First-principles data

Compound, Symmetry, System, Method, Remark, Result
Pd₁₂Ag₃Ga, P4/mmm, -, r2SCAN, -, density of states N(E) averaged over approximately E_F ± 0.4 eV 0.882 states/eV per atom
VMnNi₁₄, P4/mmm, "neutral interstitial B atom, 32-atom cell", r2SCAN, doubtful, density of states N(E) averaged over approximately E_F ± 0.4 eV 0.975 states/eV per atom; near-E_F spin polarization -50.29 %; net magnetic moment of the simulation cell (spin only) 18.34 μB; highest spin moment of any atom 3.560 μB
Ni2Pd4Cu3In3, P3m1, -, SCAN, "doubtful: the average over energy may be far from the value at the Fermi level itself, and can even change the other way", density of states N(E) averaged over approximately E_F ± 0.4 eV 0.523 states/eV per atom
A15 V3Ir, Pm-3n, "Li substituting for Ir, 1 in 8", PBEsol, -, density of states N(E) averaged over approximately E_F ± 0.4 eV 0.869 states/eV per atom